PBE+D3(BJ) gives TaNbW2Se8 (space group #187) a unit cell volume of 246.7 Å³ and a number of formula units Z of 1. MACE-MPA-0 (machine-learned potential) gives Cs2TlIrCl6 (space group Fm-3m) a unit cell volume of 1340 Å³, a number of atoms in the cell of 40 and a volume per atom of 33.50 Å³. DFT (PBEsol) predicts that MnWV4 (space group #216) has a unit cell volume of 320.6 Å³ and a number of formula units Z of 4. DFT (PBEsol) predicts that Ba4CuAu3 (space group #187) has a unit cell volume of 302.7 Å³ and a number of atoms in the cell of 8. DFT (PBEsol) gives MgPb2SnTe4 (space group #10) a unit cell volume of 247.8 Å³, a number of formula units Z of 1 and a volume per atom of 30.97 Å³. PET-OMAD-S (machine-learned potential) predicts that MgScCuSn (space group #216) has a unit cell volume of 299.7 Å³ and a number of formula units Z of 4. DFT (PBE) predicts that NaCl-type terbium nitride has a unit cell volume of 118.2 Å³ and a number of atoms in the cell of 8. DFT (r2SCAN) gives Ca3CTe (space group C2/m) a unit cell volume of 3721 Å³, a number of atoms in the cell of 120 and a volume per atom of 31.01 Å³. PET-OMat-S (machine-learned potential) predicts that LaGaTeSe (space group #26) has a unit cell volume of 218.3 Å³, a number of atoms in the cell of 8 and a volume per atom of 27.28 Å³. DFT (PBE) predicts that In2PAs (space group P-4m2) has a unit cell volume of 112.1 Å³ and a number of formula units Z of 1. r2SCAN+D4 predicts that As8S3 (space group #166) has a unit cell volume (hexagonal axes, 33 atoms) of 731.9 Å³. HSEsol gives RuPt (space group Pmma) a unit cell volume of 55.55 Å³ and a number of formula units Z of 2. mBEEF predicts that InAlGa2SbAs3 (space group Pmm2) has a unit cell volume of 206.6 Å³ and a number of formula units Z of 1. EDIP (force field) gives 4H-silicon carbide a unit cell volume (Z = 4) of 83.02 Å³. HSE06+D3 gives Sb3Te2S (space group #164) a unit cell volume (Z = 2) of 332.6 Å³. DFT (r2SCAN) gives Ti4AlC2Se (space group #187) a unit cell volume (8 atoms) of 109.4 Å³. r2SCAN+rVV10 predicts that La3SbP2 (space group #71) has a unit cell volume of 360.2 Å³, a number of formula units Z of 2 and a volume per atom of 30.02 Å³. DFT (PBE) gives HfSnO4 (space group #14) a unit cell volume (Z = 2) of 152.6 Å³ and a volume per atom of 12.71 Å³. DFT (LDA) gives Lu2NS (space group #194) a unit cell volume (8 atoms) of 123.9 Å³. WC predicts that Zn2RhCu (space group #99) has a unit cell volume of 52.26 Å³ and a number of atoms in the cell of 4. rVV10 gives Ge2As2Te5 (space group #164) a unit cell volume of 261.5 Å³ and a number of atoms in the cell of 9. rVV10 predicts that ordered Zr0.25Ti0.75S2 (space group #12) has a unit cell volume (24 atoms) of 506.4 Å³ and a volume per atom of 21.10 Å³. DFT (r2SCAN) predicts that YSF (space group C2/m) has a unit cell volume of 233.2 Å³, a number of formula units Z of 4 and a volume per atom of 19.43 Å³. DFT (r2SCAN) gives GaAlSiO5 (space group #7) a unit cell volume of 357.4 Å³ and a number of formula units Z of 4.